First-principles data

r2SCAN+rVV10 gives a-Ta20.4La11.5O68.2 (remark: a learned potential made the glass) a density of 7.18 g/cm³. PBEsol gives FeCo2Ni2 (space group P4/n, tetragonal) (superlattice with a 2 + 2 repeat) a density of 9.180 g/cm³, a mean distance to the nearest neighbour of 2.439 Å, a lattice constant a of 5.497 Å, a lattice constant c of 6.970 Å, a mean distance from Ni to its 12 nearest neighbours of 2.462 Å and a mean distance from Co to its 12 nearest neighbours of 2.457 Å.